When MnBe$_{5}$ (F-43m, cubic) is calculated with r²SCAN, the cell volume (24 atoms) is 211.9 Å³.
We ran r²SCAN on Ag$_{2}$Zn$_{3}$Ga$_{2}$ (C2/m, monoclinic) and found that its unit cell volume (Z = 2) is 225.4 Å³.
We ran r²SCAN on MnPt$_{2}$Zn$_{8}$ (Immm, orthorhombic) (remark: not the ground state) and found that its unit-cell volume is 320.1 Å³ and its number of formula units Z is 2.
We ran r²SCAN on AgCrSe$_{2}$ (R3m, rhombohedral) and found that its conventional cell volume (hexagonal axes) is 240.2 Å³ and its number of formula units Z is 3.
We ran r²SCAN on RbRuTeO$_{6}$ (P312, trigonal) and found that its conventional cell volume (9 atoms) is 149.0 Å³.
When CsScCdCl6 (P312) is calculated with GGA-PBEsol, the unit cell volume (9 atoms) is 292.8 Å³.
We ran HISS+SOC on CsRbPdC$_{2}$ (P3m1, trigonal) and found that its unit cell volume (Z = 1) is 140.1 Å³ and its volume per atom is 28.01 Å³.
We ran r2SCAN+rVV10 on NaCuInBr$_{6}$ (C2, monoclinic) and found that its volume of the conventional unit cell is 500.8 Å³, its number of formula units Z is 2 and its volume per atom is 27.82 Å³.
We ran r²SCAN on Ca$_{2}$AuGe$_{3}$ (Fmmm, orthorhombic) and found that its volume of the conventional unit cell is 1085 Å³ and its number of atoms in the cell is 48.
When MgZr$_{16}$CdC$_{8}$Te$_{6}$ (P-6, hexagonal) is calculated with r²SCAN, the volume of the unit cell is 1757 Å³ and the number of formula units Z is 3.
We ran r²SCAN on LaZrTaO$_{6}$ (P4$_{2}$nm, tetragonal) and found that its cell volume V is 250.8 Å³, its number of formula units Z is 2 and its volume per atom is 13.93 Å³.
We ran PET-MAD-S 1.6+D3(BJ) (machine-learned potential) on LaY3Hf4O14 (R-3m) and found that its volume of the conventional unit cell (hexagonal axes) is 870.3 Å³ and its number of formula units Z is 3.